Within r2SCAN+U, barium manganese tantalate in P-3m1, no. 164 (T = 600 K) is found to have a lattice thermal conductivity (a) of 2.6 W/(m K), a lattice thermal conductivity (b) of 2.6 W/(m K) and a lattice thermal conductivity (c) of 2.1 W/(m K).
SrNi2V2O8 in R-3 (at 300 K) was studied in r2SCAN+U, where its lattice thermal conductivity (c) equals 1.3 W/(m K).
IrPSe in Pca2_1, no. 29 (T = 300 K) was studied in r²SCAN, where its lattice thermal conductivity equals 32 W/(m K), its isotopically pure lattice thermal conductivity equals 33 W/(m K), its lattice thermal conductivity in 100 nm grains equals 14 W/(m K), its lattice thermal diffusivity equals 15 mm²/s, its isochoric heat capacity equals 2.18 MJ/(m³ K) and its heat capacity weighted anharmonic linewidth percent of frequency equals 0.20.
strontium orthostannate in Pbam, no. 55 (T = 300 K) was studied in r²SCAN, where its lattice thermal conductivity (a) equals 6.8 W/(m K), its lattice thermal conductivity (b) equals 8.2 W/(m K) and its lattice thermal conductivity (c) equals 12 W/(m K).
Within r2SCAN+U, MnGe2F6 in P2_1/c, no. 14 (T = 300 K) is found to have a lattice thermal conductivity of 1.1 W/(m K), an isotopically pure lattice thermal conductivity of 1.1 W/(m K), a lattice thermal conductivity in 100 nm grains of 0.98 W/(m K), a lattice thermal diffusivity of 0.49 mm²/s, an isochoric heat capacity of 2.18 MJ/(m³ K) and a heat capacity weighted anharmonic linewidth percent of frequency of 6.9.
RuPS in P21/c (at 300 K) was studied in r²SCAN, where its lattice thermal conductivity (a) equals 38 W/(m K), its lattice thermal conductivity (b) equals 36 W/(m K) and its lattice thermal conductivity (c) equals 41 W/(m K).
Within r²SCAN, ZrSc2MnS6 in R3, no. 146 (T = 300 K) is found to have a lattice thermal conductivity (a) of 2.6 W/(m K), a lattice thermal conductivity (b) of 2.6 W/(m K) and a lattice thermal conductivity (c) of 3.1 W/(m K).
Within r²SCAN, Ba3Si6O12N2 in P-3, no. 147 (T = 600 K) is found to have a lattice thermal conductivity of 2.0 W/(m K), an isotopically pure lattice thermal conductivity of 2.0 W/(m K), a lattice thermal conductivity in 100 nm grains of 1.8 W/(m K), a lattice thermal diffusivity of 0.75 mm²/s, an isochoric heat capacity of 2.60 MJ/(m³ K) and a heat capacity weighted anharmonic linewidth percent of frequency of 3.2.